First-principles data

When tetragonal PaCl$_{4}$F (space group I4/m) is calculated with r2SCAN+rVV10, the electric field gradient V$_{zz}$ at Pa is 12.5 ×10²¹ V/m², the η$_{Q}$(Pa) is 0.00, the electric field gradient V$_{zz}$ at Cl is 3.74 ×10²¹ V/m², the η$_{Q}$(Cl) is 0.69, the magnitude of the Cl quadrupole coupling constant is 7.39 MHz and the highest nuclear quadrupole resonance frequency of chlorine is 3.98 MHz.